Simulation summary

compound & space group & method & result \\
\hline
SrCaN2 & C2/m & r2SCAN & cell volume V (16 atoms) 317.8 Å³ \\
LiHfW$_3$S$_8$ & P6$_3$/mmc & r2SCAN & cell volume V (26 atoms) 484.9 Å³ \\
VCr$_2$Rh$_5$ & I4/mmm & r2SCAN & cell volume V (16 atoms) 216.8 Å³ \\
body-centered cubic gold & - & BLYP & cell volume V 38.00 Å³; number of atoms in the cell 2; volume per atom 19.00 Å³ \\
Co$_4$Ni$_3$Cu & P2/m & SevenNet-l3i5 (machine-learned potential) & cell volume V (Z = 1) 87.73 Å³ \\
PtVO4 & Cmmm & r2SCAN+U & cell volume V 124.3 Å³; number of formula units Z 2 \\
RhIn$_2$ & I4/mcm & SCAN+rVV10 & cell volume V 239.3 Å³; number of formula units Z 4 \\
Dy$_3$ThRu$_3$ & R3m & r2SCAN & cell volume V (hexagonal axes, 21 atoms) 464.9 Å³ \\